Simulation summary

r2SCAN+rVV10 shifted to the HSE06 gap gives germane (GeH4) (P212121, orthorhombic) an onset of direct absorption at 1 per μm of 7.25 eV, a calculated onset above band gap of 0.03 eV, an onset of direct absorption at 10 per μm of 7.66 eV, a direct absorption at 589 nm of 0.00 per μm and an efficiency of an ideal solar cell 0.5 μm thick by direct absorption of 0.0 %.
r2SCAN shifted to the HSE06 gap predicts that Nb12O29(SeO4) (C2, monoclinic) has an onset of direct absorption at 1 per μm of 4.21 eV, a calculated onset above band gap of 0.74 eV, an onset of direct absorption at 10 per μm of 4.48 eV, a direct absorption at 589 nm of 0.00 per μm and an efficiency of an ideal solar cell 0.5 μm thick by direct absorption of 0.1 %.
r2SCAN+rVV10 shifted to the HSE06 gap gives Na2AgNdI6 (R3, rhombohedral) (remark: 4f levels left out) an onset of direct absorption at 1 per μm of 4.09 eV, a calculated onset above band gap of 0.16 eV, an onset of direct absorption at 10 per μm of 4.26 eV, a direct absorption at 589 nm of 0.00 per μm and an efficiency of an ideal solar cell 0.5 μm thick by direct absorption of 0.0 %.
r2SCAN shifted to the HSE06 gap predicts that K2Am2Ti3O10 (Fmm2, orthorhombic) has an onset of direct absorption at 1 per μm of 2.77 eV, a calculated onset above band gap of 0.17 eV, an onset of direct absorption at 10 per μm of 2.92 eV, a direct absorption at 589 nm of 0.00 per μm and an efficiency of an ideal solar cell 0.5 μm thick by direct absorption of 6.9 %.